Calculated properties

SnGaSrH [P3m1] by r²SCANh => volume of the unit cell (4 atoms) 87.92 Å³
GaInPt$_5$ [P4/mmm] by DFT-r2SCAN => volume of the unit cell 114.7 Å³, number of atoms in the cell 7